Calculated properties

| crystal | space group | theory | result |
|---|---|---|---|
| CrZr<sub>3</sub>Te<sub>8</sub> | R-3m, No. 166 | r²SCAN+rVV10 | average atomic basin volume of chromium from Bader analysis 12.5 Å³; average atomic basin volume of zirconium from Bader analysis 14.8 Å³; average atomic basin volume of tellurium from Bader analysis 39.0 Å³ |
| Y<sub>2</sub>In<sub>3</sub>Ge<sub>3</sub> | Pmmm, No. 47 | r2SCAN meta-GGA | average atomic basin volume of yttrium from Bader analysis 16.1 Å³; average atomic basin volume of indium from Bader analysis 24.1 Å³; average atomic basin volume of germanium from Bader analysis 24.5 Å³ |
| YbGa2Se4 | Cccm | r²SCAN+rVV10 | average atomic basin volume of ytterbium from Bader analysis 17.8 Å³; average atomic basin volume of gallium from Bader analysis 13.4 Å³; average atomic basin volume of selenium from Bader analysis 31.3 Å³ |
| CaSnS3 | P21/c | r²SCAN+rVV10 | average atomic basin volume of calcium from Bader analysis 13.8 Å³; average atomic basin volume of tin from Bader analysis 18.3 Å³; average atomic basin volume of sulfur from Bader analysis 32.5 Å³ |
| Rh(Se2O5)(SeO4) | Cc | r2SCAN meta-GGA | average atomic basin volume of rhodium from Bader analysis 10.9 Å³; average atomic basin volume of selenium from Bader analysis 13.0 Å³; average atomic basin volume of oxygen from Bader analysis 14.5 Å³ |
| Y<sub>2</sub>Ag<sub>3</sub>Zn | Pmm2, No. 25 | r2SCAN meta-GGA | average atomic basin volume of yttrium from Bader analysis 16.7 Å³; average atomic basin volume of silver from Bader analysis 24.9 Å³; average atomic basin volume of zinc from Bader analysis 20.7 Å³ |
| BiScS2 | R-3m | r2SCAN meta-GGA | average atomic basin volume of bismuth from Bader analysis 33.6 Å³; average atomic basin volume of scandium from Bader analysis 9.8 Å³; average atomic basin volume of sulfur from Bader analysis 27.7 Å³ |
| elpasolite Rb<sub>2</sub>NaYF<sub>6</sub> | Fm-3m, No. 225 | r2SCAN meta-GGA | average atomic basin volume of rubidium from Bader analysis 25.8 Å³; average atomic basin volume of sodium from Bader analysis 7.7 Å³; average atomic basin volume of yttrium from Bader analysis 11.9 Å³; average atomic basin volume of fluorine from Bader analysis 16.8 Å³ |